## MgTaO2N (P21/m)
r2SCAN+rVV10 results
unit cell volume: 113.2 Å³
number of formula units Z: 2

## SnGeSeS (Amm2)
PET-OMAD-S (machine-learned potential) results
unit cell volume (24 atoms): 551.2 Å³
volume per atom: 22.97 Å³

## TiBi (P4/nmm)
r2SCAN+D4 results
conventional cell volume (Z = 2): 98.24 Å³
volume per atom: 24.56 Å³

## BaI4 (P-1)
GGA-PBEsol results
unit cell volume: 449.4 Å³
number of formula units Z: 2

## Mn6IrCoN2 (Fm-3m)
SevenNet-l3i5 (machine-learned potential) results
volume of the unit cell: 446.4 Å³
number of atoms in the cell: 40
volume per atom: 11.16 Å³

## V4PbC2As (P-6m2)
r2SCAN meta-GGA results
cell volume V (8 atoms): 103.5 Å³

## Ga2InN3 (I4/mmm)
GGA-PBE results
unit cell volume: 131.6 Å³
number of atoms in the cell: 12
volume per atom: 10.97 Å³

## LiCuS (P6_3/mmc)
r2SCAN+D3(BJ) results
unit cell volume (6 atoms): 84.99 Å³

## GaAlAsP (I2_12_12_1)
GGA-PBEsol results
unit cell volume: 344.0 Å³
number of formula units Z: 4

## Ga4Te2SeS (Cm)
PET-OMat-S+D3(BJ) (machine-learned potential) results
unit-cell volume: 422.6 Å³
number of atoms in the cell: 16

## Nd4MgRu (F-43m)
r2SCAN meta-GGA results
conventional cell volume: 2806 Å³
number of atoms in the cell: 96

## K3Ca2Cl7 (I4/mmm)
r2SCAN+rVV10 results
unit-cell volume (Z = 2): 732.5 Å³

## Pd2NiAu3Sn6 (C2/m)
GGA-PBEsol results
unit cell volume (24 atoms): 488.3 Å³

## TaNbSi2 (R-3m)
PET-OMat-S (machine-learned potential) results
unit cell volume (hexagonal axes): 206.5 Å³
number of formula units Z: 3

## V6CrGe (Pm-3)
r2SCAN meta-GGA results
cell volume: 105.4 Å³
number of formula units Z: 1

## YPd2Ge2 (I4/mmm)
optB88-vdW results
cell volume V (Z = 2): 188.6 Å³
volume per atom: 18.86 Å³